Formula; Symmetry; Case; Theory; Remark; Result
Mn2FeCoN4; I-4; zinc substitutional on manganese (Zn_Mn) (site 1 of 2), 1 out of 8; PBEsol+DMFT; -; "max. long-lived d moment (PM state) 1.189 μB; largest unscreened (instantaneous) d-shell local moment 2.264 μB"
Ba3Fe2Sc2Ge2O5; I4/mmm; -; r2SCAN meta-GGA; -; incompressibility 83 GPa
Ta3NbN4O4; P1; -; r2SCAN meta-GGA; -; calculated E_g (direct) 2.391 eV
Ca4Ta6O19; I23; -; DD-r2SCANH with spin-orbit coupling; -; calculated band gap 5.37 eV
MoSiP3O11; R-3c; -; r2SCAN+U; -; "rms displacement of Mo along c at 298 K 0.066 Å; √⟨u_⊥c²⟩ of Mo at 298 K 0.072 Å; rms displacement of Si along c at 298 K 0.073 Å; √⟨u_⊥c²⟩ of Si at 298 K 0.078 Å; rms displacement of P along c at 298 K 0.075 Å; √⟨u_⊥c²⟩ of P at 298 K 0.078 Å"
NbSeI3; C2/c; -; r2SCAN+rVV10; -; "energy above the ground-state hull 2 meV atom⁻¹; E_coh 3.40 eV per atom; density ρ 5.43 g/cc; heat of formation with spin-orbit effects included -0.625 eV per atom"
largely disordered AuLu/ZrO2, with 2 O/nm² at the interface; -; -; r2SCAN with HSE06 band edges; "a learned potential made the glass; doubtful"; hole Schottky barrier 4.358 eV
SrRuTaO6; P312; -; r2SCAN and HSE06; -; "largest thickness-shear coupling k² 1.6 %; largest effective transverse piezoelectric coefficient of a clamped film 0.62 C/m²; maximum thin-film energy harvesting figure of merit 1.8 GPa"